DFT results

Within HSE, tetragonal SnRu3Ti2 (space group P4/mmm, tetragonal) is found to have a computed Eg (with SOC) of 0.00 eV. Within r²SCAN, orthorhombic PtPd4La (space group Cmmm, orthorhombic) is found to have a compression modulus of 150 GPa. Within r²SCAN, hexagonal RhCuO2 (space group P63/mmc, hexagonal) (T = 300 K) is found to have a lattice heat conductivity of 87 W m-1 K-1, an isotope-pure lattice thermal conductivity (LTC) of 91 W m-1 K-1, a polycrystalline lattice thermal conductivity (100 nm grain size) of 35 W m-1 K-1, a lattice component of thermal diffusivity of 33 mm²/s, a heat capacity at constant volume (Cv) of 2.65 MJ/(m³ K) and an anharmonic linewidth/frequency (heat-capacity-weighted, %) of 0.36. Within r2SCAN+U, tetragonal CoCeLi2O4 (space group I-42m, tetragonal) is found to have an electric field gradient Vzz at Li of 0.30 ×10²¹ V/m², an electric field gradient asymmetry η at the lithium nucleus of 0.00, a magnitude of the Li quadrupole coupling constant of 0.292 MHz, a highest NQR transition frequency for Li of 0.146 MHz, an electric field gradient Vzz at Co of 6.66 ×10²¹ V/m² and an electric field gradient asymmetry η at the cobalt nucleus of 0.00. monoclinic Rh3Si5 (space group P2/m, monoclinic) (non-spin-polarized) was studied in r²SCAN, where its computed E_gap equals 0.0 eV. Within r²SCAN, orthorhombic RuSc3 (space group Cmcm, orthorhombic) is found to have a hyperbolic window width of 0.00 eV and an average interband ε₂ between 800 and 2500 nm of 38. Ca12Ag6Al (space group Im-3) was studied in r²SCAN, where its L* (CIELAB colour) equals 85, its colour parameter a* equals -1, its color parameter b* equals 5 and its colour coordinate C* (CIELAB) equals 5. Sr2AuZn3Ge4 (space group P-4m2) was studied in r²SCAN, where its λ_dip (reflectance) equals 620 nm and its reflectivity at the dip wavelength equals 45 %. Within LDA, C18H10O4 (space group P-1) (remark: doubtful) is found to have an effective mass of electrons of 1.46 mₑ. orthorhombic FeZr2Sc (space group Pnma, orthorhombic) was studied in SevenNet-l3i5 (machine-learned potential), where its polycrystalline shear modulus in the Voigt-Reuss-Hill approximation equals 24.38 GPa, its E_Hill equals 67.08 GPa and its ν_VRH equals 0.376. Within r²SCAN, orthorhombic GaLa (space group P212121, orthorhombic) is found to have a resistivity–mean free path product along the worst axis of 79.3 ×10⁻¹⁶ Ω m². Within r2SCAN + SOC, tetragonal YLaS2F2 (space group P4mm, tetragonal) is found to have an energy separation between the VBM and the split-off band of 0.15 eV, a VB spin splitting of 0.00 meV and a spin splitting of the conduction band of 0.00 meV. Within r²SCAN, trigonal Hf2N2Se (space group P-3m1, trigonal) (T = 600 K) is found to have a lattice heat conductivity of 6.8 W m-1 K-1, an isotope-pure lattice thermal conductivity (LTC) of 6.9 W m-1 K-1, a polycrystalline lattice thermal conductivity (100 nm grain size) of 5.5 W m-1 K-1, a lattice component of thermal diffusivity of 2.6 mm²/s, a heat capacity at constant volume (Cv) of 2.59 MJ/(m³ K) and an anharmonic linewidth/frequency (heat-capacity-weighted, %) of 1.7. Ag (001) on SrMoO4 (001) (scheelite structure) was studied in r2SCAN+rVV10 (remark: this method failed a lab check: a work of adhesion's change between two substrates), where its work of separation (WoS) equals 0.52 J/m², its work of adhesion Wad (at most 2γ_metal) equals 0.52 J/m² and its angle of contact equals 127 degrees. monoclinic ZnHg2Te3 (space group Cc, monoclinic) was studied in r²SCAN, where its magnetic moment per atom equals 0.0 Bohr magnetons per atom. Sr3AsFBr2 (space group P4/mmm) was studied in GGA-PBEsol, where its cell volume per atom equals 31 Å³ per atom. Within r²SCAN, a monoclinic TaSbO5(010) slab (space group P21/c, monoclinic) is found to have a specific surface energy of 1.2 J/m². tetragonal PtNiHf (space group P4/nmm, tetragonal) was studied in r²SCAN, where its NN Ni–Pt separation equals 2.56 Å and its NN Hf–Pt separation equals 2.69 Å. a hexagonal Al3Co(0001) slab (space group P63/mmc, hexagonal) (15.0-Å-thick slab) was studied in r²SCAN, where its DOS within ~0.2 eV of EF equals 0.474 states/eV per atom. Within r2SCAN shifted to the HSE06 gap, monoclinic TmErO2Se (space group P21/m, monoclinic) is found to have a refractive index n at 589 nm for polarisation normal to (100) of 2.21, a nb(589 nm) of 2.28 and a RI at 589 nm (along c) of 2.38. orthorhombic PtMgSr2 (space group Cmcm, orthorhombic) was studied in r²SCAN, where its number of 5d electrons per platinum atom in filled states equals 9.6 and its platinum 5d band centre (filled states only, Fermi level at zero) equals -3.04 eV. YNiO3 (space group R-3c) was studied in r2SCAN+U, where its density ρ equals 6.19 g/cm3. Within r2SCAN+rVV10 shifted to the HSE06 gap, triclinic C13H13ClN2O (space group P-1, triclinic) is found to have a 589 nm refractive index along an indicatrix axis inclined at 43° to b of 1.56, a RI at 589 nm (40° from the c axis) of 2.22 and a real part of the refractive index at 589 nm with the electric field 37° off the a axis of 2.28. orthorhombic Pb3SiGe4 (space group Pmm2, orthorhombic) was studied in PET-MAD-S 1.6 (machine-learned potential), where its compression modulus equals 49 GPa.